At the r²SCAN+rVV10 level, Cs3HoEr2Te6 (C2/m) (remark: 4f levels left out) shows an energy above the ground-state hull of 0.0 meV per atom, a density of 6.03 g/cm3 and a formation energy per atom including spin-orbit coupling of -1.631 eV per atom.
According to r²SCAN, Hf3CuZn3 (Imm2) has a local magnetic moment on Cu of 0.03 μ_B.
At the r²SCAN+rVV10 level, D03-ordered Fe3Al (100) deposited on cubic TiN (100) shows an ideal work of separation (W_sep) of 4.17 J m-2, a shortest distance across the interface of 1.90 angstrom and a Φ(Fe3Al) − Φ(TiN) of 1.10 eV.
According to PBEsol+DMFT, Ni3S (Cmcm) (+4.5% biaxial strain in the (001) plane) has a largest paramagnetic-state d-shell local moment at long times of 0.270 μ_B, a max. d-shell μ_inst of 1.014 μ_B and a ratio of the quasiparticle effective mass to the band mass of 1.965.
According to r²SCAN, Mo3RhB3 (Cmcm) has a 4d-projected local density of states at the Fermi level per eV per molybdenum atom of 0.75, a 4d-projected local density of states at the Fermi level per eV per rhodium atom of 0.61 and a 2p-projected local density of states at the Fermi level per eV per boron atom of 0.091.
At the r²SCAN with HSE06 band edges level, a native O interstitial (O_i) in La4Al2O9 (P21/c) (in the growth environment that most promotes this defect) (remark: further charges may be stable) shows a formation energy in the 0 charge state with the Fermi level at the valence band maximum of 1.57 eV, a formation energy in the -1 charge state with the Fermi level at the valence band maximum of 4.20 eV and a formation energy in the -2 charge state with the Fermi level at the valence band maximum of 6.61 eV.
At the r²SCAN level, LiScPdGe (P4222) shows a density of 5.860 g/cm3, an avg. NN distance rNN of 2.692 angstrom, a cell length a of 6.442 angstrom and a lattice parameter c of 6.308 angstrom.
At the r²SCAN+D3(BJ) level, a neutral missing S atom (V_S) (next to 1 Mo and 2 W) in W2TiMoS8 (Pmm2) (24-atom host supercell) shows a mean radial shift ⟨Δr⟩ of the defect's first neighbours (negative if inward) of -0.029 angstrom and a max. displacement of host atoms of 0.040 angstrom.
According to r²SCAN, Sr7H12Br2 (P-6) (300 K) has a lattice thermal conductivity along the a axis within a single 100 nm grain of 2.1 W/m-K, a b-axis κph within one 100 nm crystallite of 2.1 W/m-K and a lattice contribution to the thermal conductivity along c within one grain of size 100 nm of 4.7 W/m-K.
At the r²SCAN + spin-orbit coupling level, positive charge carriers (holes) in 1:2 ordered perovskite Ba3MgTa2O9 shows a Seebeck coefficient at room temperature and a carrier concentration of 1e+18 cm⁻³ of 745 μV/K, a Seebeck coefficient at room temperature and a carrier concentration of 1e+19 cm⁻³ of 547 μV/K, a Seebeck coefficient at room temperature and a carrier concentration of 1e+20 cm⁻³ of 350 μV/K and a Seebeck coefficient at room temperature and a carrier concentration of 1e+21 cm⁻³ of 163 μV/K.
At the r²SCAN+D4 level, HfTa2Te6 (C2/m) shows an energy cost of exfoliation per unit area (ΔE_exf) of 18.5 meV Å⁻².
According to r²SCAN, Sr2RuAgN (P4/mmm) has a ρλ product along [001] of 7.432 10⁻¹⁶ Ω m².